First-principles data

Crystal  Symmetry  Theory  Result
SnNiF6  C2/m  r²SCAN+U  hole effective mass at 7° from the normal to the bc plane 13 m_e; b-axis hole mass mh,b 20 m_e; m* of holes at 7° from the c-axis 22 m_e
VZnCs2S4  Fddd  r²SCAN+rVV10  b-axis hole mass mh,b 15 m_e; hole effective mass along [100] 16 m_e; mh* along c 32 m_e
SrLi2K2F7  C2/m  r2SCAN  m* of holes at 21° from the c-axis 5.9 m_e; b-axis hole mass mh,b 6.7 m_e; effective hole mass 18° away from the [101] direction 15 m_e
FeMo2S4  C2/c  r2SCAN  hole effective mass at 11° from the normal to the bc plane 0.86 m_e; b-axis hole mass mh,b 2.5 m_e; m* of holes at 11° from the c-axis 3.1 m_e